Compound & Space group & Theory & Result \\
\hline
Pt$_{2}$SrB & No. 180 & r2SCAN meta-GGA & states at the Fermi level per eV per atom of its element (Sr 4d) 0.40; states at the Fermi level per eV per atom of its element (Pt 5d) 0.29; states at the Fermi level per eV per atom of its element (B 2p) 0.51 \\
In$_{2}$Pt$_{2}$Ca & No. 11 & r2SCAN meta-GGA & states at the Fermi level per eV per atom of its element (Ca 3d) 0.27; states at the Fermi level per eV per atom of its element (Pt 5d) 0.22; states at the Fermi level per eV per atom of its element (In 5s) 0.077; states at the Fermi level per eV per atom of its element (In 5p) 0.44 \\
HfCaSb$_{2}$ & No. 160 & r²SCAN+rVV10 & states at the Fermi level per eV per atom of its element (Ca 3d) 0.15; states at the Fermi level per eV per atom of its element (Hf 5d) 0.39; states at the Fermi level per eV per atom of its element (Sb 5s) 0.002; states at the Fermi level per eV per atom of its element (Sb 5p) 0.16 \\
Rh$_{2}$ZrLa & No. 123 & r2SCAN meta-GGA & states at the Fermi level per eV per atom of its element (La 5d) 0.90; states at the Fermi level per eV per atom of its element (La 4f) 0.096; states at the Fermi level per eV per atom of its element (Zr 4d) 0.62; states at the Fermi level per eV per atom of its element (Rh 4d) 0.42 \\
VNb$_{2}$C$_{2}$ & No. 12 & r2SCAN meta-GGA & states at the Fermi level per eV per atom of its element (Nb 4d) 0.46; states at the Fermi level per eV per atom of its element (V 3d) 0.92; states at the Fermi level per eV per atom of its element (C 2p) 0.077 \\
Ca2Pt & P-62m & r2SCAN meta-GGA & states at the Fermi level per eV per atom of its element (Ca 3d) 0.27; states at the Fermi level per eV per atom of its element (Pt 5d) 0.078 \\
Pt$_{3}$RhW & No. 15 & r2SCAN meta-GGA & states at the Fermi level per eV per atom of its element (W 5d) 0.74; states at the Fermi level per eV per atom of its element (Rh 4d) 1.19; states at the Fermi level per eV per atom of its element (Pt 5d) 0.63 \\
GaSr$_{2}$AsN & No. 11 & r2SCAN meta-GGA & states at the Fermi level per eV per atom of its element (Sr 4d) 0.22; states at the Fermi level per eV per atom of its element (Ga 4s) 0.080; states at the Fermi level per eV per atom of its element (Ga 4p) 0.30; states at the Fermi level per eV per atom of its element (As 4s) 0.015; states at the Fermi level per eV per atom of its element (As 4p) 0.17; states at the Fermi level per eV per atom of its element (N 2p) 0.14 \\
Co$_{9}$ZrMg$_{2}$ & No. 166 & r2SCAN meta-GGA & states at the Fermi level per eV per atom of its element (Zr 4d) 0.97; states at the Fermi level per eV per atom of its element (Co 3d) 0.92 \\
Ni$_{5}$BaP$_{2}$ & No. 71 & r2SCAN meta-GGA & states at the Fermi level per eV per atom of its element (Ba 5d) 0.38; states at the Fermi level per eV per atom of its element (Ni 3d) 0.77; states at the Fermi level per eV per atom of its element (P 3p) 0.47 \\
PtCuSe$_{3}$ & No. 12 & r2SCAN meta-GGA & states at the Fermi level per eV per atom of its element (Cu 3d) 0.45; states at the Fermi level per eV per atom of its element (Pt 5d) 0.30; states at the Fermi level per eV per atom of its element (Se 4p) 0.64 \\
Ni$_{2}$O$_{5}$P & No. 62 & r²SCAN+U & states at the Fermi level per eV per atom of its element (Ni 3d) 0.22; states at the Fermi level per eV per atom of its element (P 3p) 0.006; states at the Fermi level per eV per atom of its element (O 2p) 0.21 \\
Pd$_{3}$Fe & No. 59 & r2SCAN meta-GGA & states at the Fermi level per eV per atom of its element (Fe 3d) 0.39; states at the Fermi level per eV per atom of its element (Pd 4d) 0.28 \\
TiVAg & I4/mmm & r2SCAN meta-GGA & states at the Fermi level per eV per atom of its element (Ti 3d) 0.99; states at the Fermi level per eV per atom of its element (V 3d) 0.99; states at the Fermi level per eV per atom of its element (Ag 4d) 0.031 \\
Nb$_{2}$AgSe$_{4}$ & No. 156 & r²SCAN+rVV10 & states at the Fermi level per eV per atom of its element (Ag 4d) 0.024; states at the Fermi level per eV per atom of its element (Nb 4d) 1.32; states at the Fermi level per eV per atom of its element (Se 4p) 0.17 \\
CuRh$_{2}$Ni & No. 99 & r2SCAN meta-GGA & states at the Fermi level per eV per atom of its element (Ni 3d) 0.93; states at the Fermi level per eV per atom of its element (Rh 4d) 1.37; states at the Fermi level per eV per atom of its element (Cu 3d) 0.28 \\
Cu2BeGeSe4 & I-42m & r2SCAN meta-GGA & states at the Fermi level per eV per atom of its element (Cu 3d) 0.022; states at the Fermi level per eV per atom of its element (Ge 4s) 0.009; states at the Fermi level per eV per atom of its element (Ge 4p) 0.001; states at the Fermi level per eV per atom of its element (Se 4p) 0.018 \\
Ni$_{9}$Cr$_{2}$Sb & No. 123 & r2SCAN meta-GGA & states at the Fermi level per eV per atom of its element (Cr 3d) 1.13; states at the Fermi level per eV per atom of its element (Ni 3d) 0.78; states at the Fermi level per eV per atom of its element (Sb 5s) 0.025; states at the Fermi level per eV per atom of its element (Sb 5p) 0.29 \\
SnAlMo$_{3}$Nb$_{3}$ & No. 146 & r2SCAN meta-GGA & states at the Fermi level per eV per atom of its element (Nb 4d) 0.63; states at the Fermi level per eV per atom of its element (Mo 4d) 0.48; states at the Fermi level per eV per atom of its element (Al 3p) 0.18; states at the Fermi level per eV per atom of its element (Sn 5s) 0.016; states at the Fermi level per eV per atom of its element (Sn 5p) 0.12 \\
PtRh$_{5}$W$_{2}$ & No. 38 & r2SCAN meta-GGA & states at the Fermi level per eV per atom of its element (W 5d) 0.46; states at the Fermi level per eV per atom of its element (Rh 4d) 0.89; states at the Fermi level per eV per atom of its element (Pt 5d) 0.59 \\
Hf$_{4}$SiTe$_{5}$ & No. 12 & r²SCAN+rVV10 & states at the Fermi level per eV per atom of its element (Hf 5d) 0.68; states at the Fermi level per eV per atom of its element (Si 3p) 0.073; states at the Fermi level per eV per atom of its element (Te 5s) 0.004; states at the Fermi level per eV per atom of its element (Te 5p) 0.19 \\
Sc2CoSi2 & C2/m & r2SCAN meta-GGA & states at the Fermi level per eV per atom of its element (Sc 3d) 0.72; states at the Fermi level per eV per atom of its element (Co 3d) 0.72; states at the Fermi level per eV per atom of its element (Si 3p) 0.18 \\
AuFe$_{2}$Zr$_{6}$ & No. 71 & r2SCAN meta-GGA & states at the Fermi level per eV per atom of its element (Zr 4d) 0.77; states at the Fermi level per eV per atom of its element (Fe 3d) 0.63; states at the Fermi level per eV per atom of its element (Au 5d) 0.10 \\
NiRh6Zn & C2/m & r2SCAN meta-GGA & states at the Fermi level per eV per atom of its element (Ni 3d) 1.17; states at the Fermi level per eV per atom of its element (Rh 4d) 0.88; states at the Fermi level per eV per atom of its element (Zn 3d) 0.022 \\